First-principles data

Within self-consistent phonons (a learned potential corrected by PBEsol, on DFT's structure as the potential relaxed it when warm), HgNiF6 in R-3 (temperature: 300) is found to have a vibrational entropy at 300 K by SCPH in a potential corrected to PBEsol of 210.4 J/(mol K) and a temperature from which it is stable by SCPH in a potential corrected to PBEsol of 0.0 K.

RhZn2 in I4/mmm (temperature: 300) was studied in self-consistent phonons (a learned potential corrected by PBEsol, on DFT's structure as the potential relaxed it when warm), where its vibrational entropy at 300 K by SCPH in a potential corrected to PBEsol equals 103.5 J/(mol K) and its temperature from which it is stable by SCPH in a potential corrected to PBEsol equals 0.0 K.

K2SrCu in P-3m1 (temperature: 300) was studied in self-consistent phonons (a learned potential corrected by PBEsol, on DFT's structure as the potential relaxed it when warm), where its vibrational entropy at 300 K by SCPH in a potential corrected to PBEsol equals 205.2 J/(mol K).

Within self-consistent phonons (a learned potential corrected by PBEsol, on DFT's structure as the potential relaxed it when warm), RbCaI3 in R-3c (temperature: 300) is found to have a vibrational entropy at 300 K by SCPH in a potential corrected to PBEsol of 284.0 J/(mol K).

Within self-consistent phonons (a learned potential corrected by PBEsol, on DFT's structure as the potential relaxed it when warm), PdH in Fm-3m (temperature: 300) is found to have a vibrational entropy at 300 K by SCPH in a potential corrected to PBEsol of 44.2 J/(mol K).

Within self-consistent phonons (a learned potential corrected by PBEsol, on DFT's structure as the potential relaxed it when warm), CuScTeSe in P21/m (temperature: 300) is found to have a vibrational entropy at 300 K by SCPH in a potential corrected to PBEsol of 148.4 J/(mol K), a temperature from which it is stable by SCPH in a potential corrected to PBEsol of 0.0 K and an anharmonicity σ, without zero-point motion, at 300 K by SCPH in a potential corrected to PBEsol of 0.28.

As measured, PbBr2 (orthorhombic, Pnma) has a standard entropy of 161.5 J/(mol K) (298 K). Within self-consistent phonons (a learned potential corrected by PBEsol, on DFT's structure as the potential relaxed it when warm), PbBr2 in P21/m (temperature: 300) is found to have a vibrational entropy at 300 K by SCPH in a potential corrected to PBEsol of 155.4 J/(mol K) and a temperature from which it is stable by SCPH in a potential corrected to PBEsol of 0.0 K.

Heusler Pd2HfAl in Fm-3m (temperature: 300) was studied in self-consistent phonons (a learned potential corrected by PBEsol, on DFT's structure as the potential relaxed it when warm), where its vibrational entropy at 300 K by SCPH in a potential corrected to PBEsol equals 155.6 J/(mol K).